DFT results

| Formula | Space group | System | Functional | Result |
|---|---|---|---|---|
| Ge₅SbTe₄ | I4/mmm | start: r²SCAN | G0W0@r2SCAN | lifetime of electrons at 2 eV by G0W0 16.5 fs; inelastic mean free path of electrons at 2 eV by G0W0 22.0 nm; lifetime of holes at 2 eV by G0W0 11.4 fs; inelastic mean free path of holes at 2 eV by G0W0 11.2 nm; inelastic mean free path of electrons at 5 eV by G0W0 3.1 nm |
| MgTi₃N | Pm3̄m | - | G0W0@r2SCAN | lifetime of electrons at 2 eV by G0W0 3.1 fs; inelastic mean free path of electrons at 2 eV by G0W0 0.6 nm; inelastic mean free path of electrons at 5 eV by G0W0 0.4 nm; lifetime of holes at 2 eV by G0W0 3.5 fs; inelastic mean free path of holes at 2 eV by G0W0 1.2 nm |
| SnP | I4mm | - | G0W0@r2SCAN | lifetime of electrons at 2 eV by G0W0 18.0 fs; inelastic mean free path of electrons at 2 eV by G0W0 14.4 nm; inelastic mean free path of electrons at 5 eV by G0W0 2.7 nm; lifetime of holes at 2 eV by G0W0 16.2 fs; inelastic mean free path of holes at 2 eV by G0W0 13.0 nm |
| KSnS₂ | P6₃/mmc | start: r²SCAN | G0W0@r2SCAN | lifetime of electrons at 2 eV by G0W0 10.4 fs; inelastic mean free path of electrons at 2 eV by G0W0 4.4 nm; inelastic mean free path of electrons at 5 eV by G0W0 0.8 nm |